First-principles data

With SevenNet-0 (machine-learned potential), we obtain for S₄SnThTl₂ in P2/m a cell volume V (8 atoms) of 227.7 Å³.

With r²SCANh, we obtain for CdO₃₂Te₈Zn₇ in C2 a volume of the unit cell of 1081 Å³ and a number of atoms in the cell of 96.

Calculations on O₆Pb₂SnZr in Pmm2 with SevenNet-0 (machine-learned potential) yield a volume of the conventional unit cell (Z = 1) of 147.5 Å³.

With PBEsol, we obtain for Al₂Cu₄HfTi in P6̄m2 a unit-cell volume of 113.9 Å³, a number of formula units Z of 1 and a volume per atom of 14.23 Å³.

Calculations on Mg₅Se₆Zn in R3 with SevenNet-l3i5 (machine-learned potential) yield a cell volume V (hexagonal axes, 36 atoms) of 953.9 Å³.

With PBEsol, we obtain for IrSSn in P2₁/c a conventional cell volume of 222.4 Å³ and a number of atoms in the cell of 12.

Calculations on InSbSe in Pm with r2SCAN yield a conventional cell volume (6 atoms) of 209.9 Å³.

With MACE-MPA-0 (machine-learned potential), we obtain for Br₃ClSb₄Sn₈ in R3̄m a cell volume V (hexagonal axes) of 1523 Å³ and a number of formula units Z of 3.

With LDA, we obtain for 1T-ZrSe2 in P-3m1 a unit-cell volume (Z = 1) of 70.35 Å³ and a volume per atom of 23.45 Å³.

Calculations on face-centered cubic Au with r2SCAN yield a unit-cell volume (4 atoms) of 70.23 Å³.

With r²SCAN+SOC, we obtain for Au₂SrZn₂Zr in P3̄m1 a conventional cell volume (Z = 1) of 128.5 Å³.

Calculations on Al₄As₄CdSe in Imm2 with r2SCAN yield a conventional cell volume (20 atoms) of 476.4 Å³.

Calculations on Cu₇F₄₈NaSb₈ in Fm3̄m with r2SCAN yield a volume of the conventional unit cell (256 atoms) of 4242 Å³.

With r²SCAN+rVV10, we obtain for Lu₂O₂Se in P3̄m1 a unit cell volume of 80.15 Å³ and a number of atoms in the cell of 5.

With PBEsol, we obtain for Sr2BiNbTe6 in P-3m1 a unit cell volume (Z = 1) of 351.1 Å³.

With PET-MAD-S 1.6 (machine-learned potential), we obtain for C₃SiTa₂Zr₂ in Imm2 a unit cell volume of 215.7 Å³ and a number of atoms in the cell of 16.

With HSE06, we obtain for AuI₄K in I4/mcm a cell volume (Z = 4) of 1062 Å³.

Calculations on Hg₄MgSe₂Te₃ in R3m with GAM yield a unit-cell volume (hexagonal axes, 30 atoms) of 1071 Å³.

Calculations on GeLa₄Si₃ in Pmm2 with HSE06 yield a conventional cell volume of 207.9 Å³ and a number of atoms in the cell of 8.

Calculations on AlAs₄GaIn₂ in Cm with PET-OMAD-S (machine-learned potential) yield a unit cell volume of 408.0 Å³ and a number of formula units Z of 2.

With optB86b-vdW, we obtain for Ru in Fm-3m a unit cell volume (4 atoms) of 54.47 Å³.

Calculations on Cu₃Hf₄Ir in Pmmm with r2SCAN yield a cell volume V of 135.1 Å³ and a number of atoms in the cell of 8.

Calculations on CuIn₃Sc₂ in P3m1 with r2SCAN yield a conventional cell volume of 128.2 Å³ and a number of formula units Z of 1.

With r2SCAN, we obtain for Pt₂Rh₂Ti₃V in Fmmm (remark: not the ground state; doubtful) a cell volume of 469.2 Å³ and a number of formula units Z of 4.